Calculated properties

According to r2SCANh, CaCuSc(CN₂)₃ (P6₃, no. 173) has a unit cell volume (24 atoms) of 314.2 Å³. According to PET-OMat-S (machine-learned potential), Si₃SnGe₂ (Cm, no. 8) has a unit cell volume of 571.3 Å³ and a number of formula units Z of 4. At the r2SCAN+rVV10 level, AgCrTe₂ (R-3m, no. 166) shows a unit cell volume (hexagonal axes, 12 atoms) of 338.3 Å³. At the DFT (PBEsol) level, Cs4Au6S5 (P31m) shows a unit cell volume (15 atoms) of 483.2 Å³ and a volume per atom of 32.21 Å³. According to DFT (r2SCAN), Ti₂MoPd (P4/mmm, no. 123) has a unit cell volume (4 atoms) of 62.51 Å³ and a volume per atom of 15.63 Å³. According to r2SCAN+U, CsAgFeF₆ (C2/c, no. 15) has a unit cell volume of 616.7 Å³ and a number of atoms in the cell of 36. At the DFT (r2SCAN) level, SrCrCoPdP₃ (Cmcm, no. 63) shows a unit cell volume of 479.1 Å³ and a number of atoms in the cell of 28. At the SOGGA level, YInTe₂ (R-3m, no. 166) shows a unit cell volume (hexagonal axes) of 375.1 Å³ and a number of atoms in the cell of 12. According to DFT (r2SCAN), orthorhombic ZnSnN₂ (Pna2₁, no. 33) has a unit cell volume of 216.2 Å³ and a number of formula units Z of 4. At the PET-OMat-S (machine-learned potential) level, IrSnSe (P21/c) shows a unit cell volume of 250.3 Å³ and a number of atoms in the cell of 12. According to hybrid DFT (HSE06), CsScS2O8 (P-3m1) has a unit cell volume (Z = 1) of 208.4 Å³. According to DFT (PBEsol), Li₂Co₃TaO₈ (R-3m, no. 166) has a unit cell volume (hexagonal axes, 42 atoms) of 399.8 Å³.